Calculated properties

1. Al₅AuS₈ (#216): PBE+D4 cell volume V (56 atoms) 1015 Å³
2. GaK₂BO₄ (#216): PET-OMAD-S (machine-learned potential) cell volume V (Z = 4) 431.9 Å³
3. CrK₄S₃ (#9): r²SCAN cell volume V (Z = 4) 1016 Å³
4. TiFeBiPbO₆ (#44): BLYP cell volume V 298.8 Å³, number of formula units Z 2
5. Ge₂Se₃Cl₂ (#8): r²SCAN cell volume V 416.9 Å³, number of formula units Z 2
6. CuLi₂Sb (#216): PET-MAD-S 1.6 (machine-learned potential) cell volume V 248.9 Å³, number of formula units Z 4
7. Ga₂LiNaSe₄ (#20): GGA-PBEsol cell volume V 814.8 Å³, number of formula units Z 4
8. TiHf₂O₆ (#12): SevenNet-l3i5 (machine-learned potential) cell volume V 248.3 Å³, number of formula units Z 2, volume per atom 13.80 Å³